Simulation summary

trigonal BiMnRbCl₆ (space group P312), constrained to the CsMnBiCl₆ lattice by HSE06 => net magnetic moment 0.56 μB per atom
rhombohedral InGeSe (space group R-3m) by r2SCAN+rVV10 with HSE06 band edges => p type limit above valence band -0.54 eV, n type limit below conduction band -0.66 eV